Task: estimate the PET-OMat-S (machine-learned potential) result for CuAu-ordered Ga2PAs (space group P-4m2) (-2% equibiaxial strain in (001)).
Answer: energy relative to the unstrained cell 6.601 meV/atom and mean in-plane stress, positive in tension -2.469 GPa

Task: estimate the PET-OMAD-S (machine-learned potential) result for tetragonal GaAl2N3 (space group I4/mmm) (-1.6% equibiaxial strain in (001)).
Answer: energy relative to the unstrained cell 6.549 meV/atom and mean in-plane stress, positive in tension -7.949 GPa

Task: estimate the DFT-LDA result for β-Si3N4 (space group P6_3/m) (+1% equibiaxial strain in (0001)).
Answer: energy relative to the unstrained cell 3.589 meV/atom and mean in-plane stress, positive in tension 5.555 GPa

Task: estimate the N12 result for InAlPAs (space group P3m1) (-3% uniaxial strain along [1-100]).
Answer: energy relative to the unstrained cell 6.931 meV/atom and uniaxial stress, positive in tension -3.067 GPa

Q: What does r2SCAN meta-GGA give for rhombohedral KBe2BO3F2 (space group R32) ((10-10) plane strained biaxially by -2.25%, remaining dimensions unchanged)?
A: The energy relative to the unstrained cell is 5.909 meV/atom and the mean in-plane stress, positive in tension is -3.786 GPa.

Q: What does r2SCAN+D4 give for rhombohedral In3AlAs4 (space group R3m) (uniaxially strained by +1.6% along [11-20])?
A: The energy relative to the unstrained cell is 1.784 meV/atom and the uniaxial stress, positive in tension is 1.327 GPa.

Q: What does r2SCAN meta-GGA give for monoclinic ScHf2VC4 (space group P2/m) (-3% equibiaxial strain in (010)) (remark: doubtful)?
A: The energy relative to the unstrained cell is 37.30 meV/atom.

Q: What does Stillinger-Weber (force field) give for HgZn5S5Se (space group P3m1) (-0.8% uniaxial strain along [0001])?
A: The energy relative to the unstrained cell is 0.386 meV/atom and the uniaxial stress, positive in tension is -0.737 GPa.